Computed values

r2SCAN meta-GGA predicts that Co2AlB2 [Cmmm, #65] has a quadrupole coupling size (Al) of 2.56 MHz, a highest NQR line (Al) of 0.685 MHz, a field gradient Vzz (B) of -0.55 ×10²¹ V/m², a field gradient's asymmetry (B) of 0.01, a quadrupole coupling size (B) of 0.535 MHz and a highest NQR line (B) of 0.268 MHz.

r2SCAN meta-GGA predicts that La2MgS3 [P-3m1, #164] has a quadrupole coupling size (Mg) of 1.54 MHz and a highest NQR line (Mg) of 0.462 MHz.

r2SCAN meta-GGA gives Ca5Mg2Zn2Ga [P4/mbm] a quadrupole coupling size (Zn) of 5.64 MHz, a highest NQR line (Zn) of 1.53 MHz, a field gradient Vzz (Ga) of 1.23 ×10²¹ V/m², a field gradient's asymmetry (Ga) of 0.00, a quadrupole coupling size (Ga) of 5.10 MHz and a highest NQR line (Ga) of 2.55 MHz.

r2SCAN+U+rVV10 gives C2H9MnNO7P2 [Cc, #9] a quadrupole coupling size (Mn) of 21.2 MHz and a highest NQR line (Mn) of 5.86 MHz.

r2SCAN+rVV10 predicts that BaSrSiS4 [P21/m, #11] has a quadrupole coupling size (Sr) of 30.7 MHz, a highest NQR line (Sr) of 4.96 MHz, a field gradient Vzz (Si) of 0.34 ×10²¹ V/m² and a field gradient's asymmetry (Si) of 0.03.

r2SCAN+rVV10 gives Li2CaZrCl8 [P-1] a quadrupole coupling size (Ca) of 2.86 MHz, a highest NQR line (Ca) of 0.566 MHz, a field gradient Vzz (Zr) of 6.84 ×10²¹ V/m², a field gradient's asymmetry (Zr) of 0.57, a quadrupole coupling size (Zr) of 29.1 MHz and a highest NQR line (Zr) of 8.26 MHz.

r2SCAN meta-GGA gives Ba2MgO2Cl2 [I4/mmm, #139] a quadrupole coupling size (Mg) of 19.9 MHz, a highest NQR line (Mg) of 5.98 MHz, a field gradient Vzz (O) of -2.34 ×10²¹ V/m², a field gradient's asymmetry (O) of 0.72, a quadrupole coupling size (O) of 1.45 MHz and a highest NQR line (O) of 0.402 MHz.

r2SCAN+U gives Na2BaU2O7 [I4/mmm, #139] a quadrupole coupling size (Ba) of 15.8 MHz and a highest NQR line (Ba) of 7.92 MHz.

r2SCAN meta-GGA predicts that Y2Rh2Ir3B4 [Fmmm, #69] has a quadrupole coupling size (B) of 0.733 MHz and a highest NQR line (B) of 0.417 MHz.

r2SCAN meta-GGA predicts that LaYNiCu [Amm2, #38] has a quadrupole coupling size (Cu) of 29.1 MHz and a highest NQR line (Cu) of 14.6 MHz.

r2SCAN meta-GGA predicts that MnPd14Ga [P4/mmm, #123] has a quadrupole coupling size (Ga) of 4.50 MHz and a highest NQR line (Ga) of 2.25 MHz.

r2SCAN meta-GGA predicts that CoCuSb [P4/nmm] has a quadrupole coupling size (Cu) of 10.0 MHz, a highest NQR line (Cu) of 5.02 MHz, a field gradient Vzz (Sb) of -12.2 ×10²¹ V/m², a field gradient's asymmetry (Sb) of 0.00, a quadrupole coupling size (Sb) of 160 MHz and a highest NQR line (Sb) of 48.0 MHz.

r2SCAN+rVV10 predicts that RbCu2Br2Cl [Cmcm, #63] has a quadrupole coupling size (Cu) of 15.3 MHz, a highest NQR line (Cu) of 8.40 MHz, a field gradient Vzz (Br) of 19.7 ×10²¹ V/m², a field gradient's asymmetry (Br) of 0.74, a quadrupole coupling size (Br) of 147 MHz and a highest NQR line (Br) of 79.8 MHz.

r2SCAN meta-GGA gives La2HfO5 [Cmcm] a quadrupole coupling size (Hf) of 1584 MHz and a highest NQR line (Hf) of 307 MHz.

r2SCAN meta-GGA predicts that ordered MgRh2Sn0.5Ge0.5 [P4/mmm, #123] has a quadrupole coupling size (Ge) of 2.06 MHz and a highest NQR line (Ge) of 0.344 MHz.

r2SCAN+rVV10 predicts that Sr2CaAg3Bi4 [P-4m2, #115] has a quadrupole coupling size (Ca) of 0.842 MHz and a highest NQR line (Ca) of 0.180 MHz.

r2SCAN meta-GGA predicts that HfTiSi2 [Pmc21] has a quadrupole coupling size (Ti) of 4.57 MHz and a highest NQR line (Ti) of 0.977 MHz.

r2SCAN+rVV10 predicts that Eu6In2NH [Fm-3m, #225] has a quadrupole coupling size (In) of 83.3 MHz, a highest NQR line (In) of 13.9 MHz, a field gradient Vzz (N) of 0.41 ×10²¹ V/m², a field gradient's asymmetry (N) of 0.00, a quadrupole coupling size (N) of 0.205 MHz and a highest NQR line (N) of 0.154 MHz.

r2SCAN+rVV10 predicts that Rb2TcI4Cl2 [C2/m, #12] has a quadrupole coupling size (Tc) of 16.4 MHz, a highest NQR line (Tc) of 2.73 MHz, a field gradient Vzz (I) of 48.2 ×10²¹ V/m², a field gradient's asymmetry (I) of 0.11, a quadrupole coupling size (I) of 801 MHz and a highest NQR line (I) of 240 MHz.

r2SCAN+rVV10 gives C10H9NO6Zn [P-1, #2] a quadrupole coupling size (Zn) of 10.3 MHz and a highest NQR line (Zn) of 2.76 MHz.

r2SCAN meta-GGA gives Sr2LaNi9 [R-3m, #166] a quadrupole coupling size (La) of 63.3 MHz and a highest NQR line (La) of 13.6 MHz.

r2SCAN meta-GGA predicts that ScMnGe [Pnma] has a quadrupole coupling size (Mn) of 10.5 MHz, a highest NQR line (Mn) of 2.83 MHz, a field gradient Vzz (Ge) of 2.53 ×10²¹ V/m², a field gradient's asymmetry (Ge) of 1, a quadrupole coupling size (Ge) of 12.0 MHz and a highest NQR line (Ge) of 1.83 MHz.

r2SCAN meta-GGA predicts that MgAl(HPO4)(PO4)·2H2O [P21, #4] has a quadrupole coupling size (Al) of 2.93 MHz and a highest NQR line (Al) of 0.794 MHz.

r2SCAN meta-GGA gives LaRuZn3 [P21/m, #11] a quadrupole coupling size (Ru) of 111 MHz and a highest NQR line (Ru) of 31.8 MHz.

r2SCAN+U predicts that Ca2BiCrO6 [P21/m, #11] has a quadrupole coupling size (Bi) of 187 MHz and a highest NQR line (Bi) of 30.7 MHz.

r2SCAN meta-GGA predicts that BiIn2TeO8 [Cmmm, #65] has a quadrupole coupling size (In) of 122 MHz, a highest NQR line (In) of 20.3 MHz, a field gradient Vzz (Te) of 3.01 ×10²¹ V/m² and a field gradient's asymmetry (Te) of 0.04.

r2SCAN+U predicts that CaLa2MoO6 [P21/c, #14] has a quadrupole coupling size (La) of 64.4 MHz, a highest NQR line (La) of 13.7 MHz, a field gradient Vzz (Mo) of -14.0 ×10²¹ V/m², a field gradient's asymmetry (Mo) of 0.12, a quadrupole coupling size (Mo) of 7.46 MHz and a highest NQR line (Mo) of 2.23 MHz.

r2SCAN+rVV10 gives GdI [R-3m, #166] a quadrupole coupling size (I) of 107 MHz and a highest NQR line (I) of 32.2 MHz.

r2SCAN meta-GGA gives Sc2MgPd9 [P4/mmm, #123] a quadrupole coupling size (Mg) of 0.556 MHz and a highest NQR line (Mg) of 0.167 MHz.

r2SCAN meta-GGA predicts that Sc2CuGa2 [P4/mbm] has a quadrupole coupling size (Cu) of 3.19 MHz, a highest NQR line (Cu) of 1.59 MHz, a field gradient Vzz (Ga) of -7.39 ×10²¹ V/m², a field gradient's asymmetry (Ga) of 0.03, a quadrupole coupling size (Ga) of 30.6 MHz and a highest NQR line (Ga) of 15.3 MHz.

r2SCAN meta-GGA predicts that La8CoIn2 [C2/m] has a quadrupole coupling size (In) of 99.5 MHz and a highest NQR line (In) of 15.4 MHz.

r2SCAN meta-GGA gives Zr2Pd3Al [P63/mmc] a quadrupole coupling size (Pd) of 67.2 MHz, a highest NQR line (Pd) of 18.8 MHz, a field gradient Vzz (Al) of -0.74 ×10²¹ V/m², a field gradient's asymmetry (Al) of 0.00, a quadrupole coupling size (Al) of 2.63 MHz and a highest NQR line (Al) of 0.788 MHz.